- Ni2Lu Laves phase in Fd-3m: optPBE-vdW unit cell volume 357.4 Å³, number of atoms in the cell 24
- C14 Re2Nd: r²SCAN cell volume V (12 atoms) 233.2 Å³, volume per atom 19.43 Å³
- NiTi3 in I4/mmm: PET-OMat-S (machine-learned potential) unit-cell volume 242.6 Å³, number of formula units Z 4
- NbPb2CGe2 in P3m1: PET-OMat-S (machine-learned potential) unit cell volume 141.3 Å³, number of atoms in the cell 6
- Ga2Fe3Ti in P-3m1: r²SCAN cell volume (Z = 1) 78.90 Å³
- ScNiSb in F-43m: r²SCAN unit cell volume (12 atoms) 249.2 Å³
- PbAuLiN2 in P-4m2: PET-OMat-S (machine-learned potential) cell volume (Z = 1) 77.98 Å³
- SnCe3 in Pm-3m: r²SCAN unit cell volume (Z = 1) 115.8 Å³
- V2HfC2 in Immm: DFT-LDA conventional cell volume 116.1 Å³, number of atoms in the cell 10
- ordered Cd2Se0.5S0.5Po in I-4: DFT-LDA unit-cell volume (16 atoms) 478.3 Å³, volume per atom 29.90 Å³
- NbInF5 in Imma: PET-MAD-S 1.6 (machine-learned potential) unit cell volume (Z = 4) 516.5 Å³
- MgNaH3 in R-3c: r²SCAN unit cell volume (hexagonal axes) 328.8 Å³, number of formula units Z 6